PBE gives YH2F (P4/mmm, no. 123) a conventional cell volume of 79.11 Å³ and a number of formula units Z of 1.

r²SCAN gives Co2Ag3Cu3 (Amm2, no. 38) a conventional cell volume (Z = 2) of 219.7 Å³ and a volume per atom of 13.73 Å³.

r²SCAN gives Hf3V2Ge3 (P63/mcm, no. 193) a conventional cell volume of 270.1 Å³ and a number of formula units Z of 2.

r²SCAN gives PaNi (Cmcm, no. 63) a conventional cell volume of 146.1 Å³ and a number of atoms in the cell of 8.

LDA predicts that tin monoxide (SnO) (P63mc, no. 186) has a conventional cell volume (4 atoms) of 76.82 Å³.

PBE+D3(BJ) predicts that Cu2WS2Se2 (Fmm2) has a conventional cell volume (Z = 4) of 606.1 Å³.

OFR2 gives CsMg4PAs2 (P4/mmm) a conventional cell volume of 203.8 Å³ and a number of atoms in the cell of 8.

SevenNet-0 (machine-learned potential) predicts that BeCd2Te3 (Cc, no. 9) has a conventional cell volume of 745.4 Å³, a number of formula units Z of 4 and a volume per atom of 31.06 Å³.